DFT results

We ran RPBE on the CuRh3Te6(0001) surface (space group R-3) and found that its adsorption energy of CH3 by RPBE is 0.77 eV.